Simulation summary

LaOS (space group Cmce); AMSET without the carriers' screening of phonons (r2SCAN's bands fitted to HSE06's, with spin-orbit coupling); μe (AMSET, 900 K) 3 cm2/V·s; peak n-type thermoelectric power factor S²σ at 900 K from AMSET 16.6 μW/(cm K²); Seebeck coefficient calculated with AMSET at 900 K and an electron concentration of 10¹⁹ cm⁻³ -589 μV/K; ZT at optimal n-type doping (T = 900 K, assumed κL) 0.99; μe (AMSET, 900 K, second-best axis) 4 cm2/V·s; inverse electron lifetime due to polar phonons in the impurity-free crystal at 900 K 716.8 per ps